Computed values

Q: What does r2SCAN+rVV10 give for BaSrPtGe (R3m)?
A: The energy above hull is 101 meV/atom, the cohesive energy is 4.34 eV/atom, the states at Fermi level is 0.46 per eV per atom, the unenhanced Sommerfeld coefficient is 4.32 mJ/(mol K²), the density is 5.74 g/cm³ and the formation energy with spin-orbit coupling is -0.734 eV/atom.

Q: What does PBEsol+DMFT at 600 K with a fixed double counting give for V$_3$GeC (Cmcm)?
A: The magnetic ions' share of the states at the poorer edge of the gap by DMFT, taken as 0 if there is no gap or a wide band sets it is 0.00 % and the electronic heat capacity coefficient by DMFT is 9.70 mJ/(mol K²).

Q: What does r²SCAN give for V$_3$W$_3$B$_4$ (Amm2)?
A: The energy above hull is 6 meV/atom, the cohesive energy is 6.91 eV/atom, the states at Fermi level is 0.46 per eV per atom, the unenhanced Sommerfeld coefficient is 10.9 mJ/(mol K²), the density is 11.75 g/cm³ and the formation energy with spin-orbit coupling is -0.630 eV/atom.

Task: estimate the r²SCAN result for LaCu$_2$Sb$_2$ (Cmcm).
Answer: energy above hull 53 meV/atom, cohesive energy 3.98 eV/atom, states at Fermi level 0.25 per eV per atom, unenhanced Sommerfeld coefficient 3.00 mJ/(mol K²), density 7.54 g/cm³ and formation energy with spin-orbit coupling -0.615 eV/atom

Q: What does PBEsol+DMFT give for V$_4$AlSe$_8$ (F-43m)?
A: The electronic heat capacity coefficient γ is 69.36 mJ/(mol K²).

Q: What does a learned potential, harmonic, at constant volume, without any electrons' part, on a structure that the potential relaxed and DFT didn't give for KNa3CaFe3P4O16 (Pm)?
A: The harmonic heat capacity at 298 K by a learned potential is 490 J/(mol K).

Task: estimate the r²SCAN result for Ca$_4$RhZn (C2/c).
Answer: energy above hull 24 meV/atom, cohesive energy 2.81 eV/atom, states at Fermi level 0.58 per eV per atom, unenhanced Sommerfeld coefficient 8.16 mJ/(mol K²) and density 3.12 g/cm³

Q: What does r2SCAN+rVV10, quasi-harmonic to first order, at constant pressure, with the electrons' part, if any give for Pd$_3$Hg$_5$Te (P-4m2)?
A: The heat capacity at constant pressure at 300 K by r2SCAN is 227.7 J/(mol K).

Q: What does r²SCAN give for Y2FeNi3Ge4 (P-4m2)?
A: The energy above hull is 20 meV/atom, the cohesive energy is 4.88 eV/atom, the states at Fermi level is 0.40 per eV per atom, the unenhanced Sommerfeld coefficient is 9.5 mJ/(mol K²) and the density is 7.27 g/cm³.

Experiment gives Ni2B (CuAl2 type, I4/mcm) a density of 7.9 g/cm³.
Q: What does r²SCAN give for Ni2B (Fddd)?
A: The energy above hull is 24 meV/atom, the cohesive energy is 5.43 eV/atom, the states at Fermi level is 0.62 per eV per atom, the unenhanced Sommerfeld coefficient is 4.41 mJ/(mol K²) and the density is 8.31 g/cm³.

Task: estimate the r2SCAN+rVV10 result for Tl$_4$HgBr$_6$ (P4/mnc).
Answer: vibrational entropy (50 K) 180 J/(mol K), vibrational entropy (100 K) 339 J/(mol K), vibrational entropy (200 K) 519 J/(mol K), vibrational entropy (298 K) 627 J/(mol K), vibrational entropy (600 K) 817 J/(mol K) and vibrational entropy (1000 K) 957 J/(mol K)

Task: estimate the r²SCAN result for Sr2Rh3Ir2B4 (Fmmm).
Answer: energy above hull 0.0 meV/atom, cohesive energy 6.02 eV/atom, states at Fermi level 0.34 per eV per atom, unenhanced Sommerfeld coefficient 8.9 mJ/(mol K²), density 9.59 g/cm³ and formation energy with spin-orbit coupling -0.654 eV/atom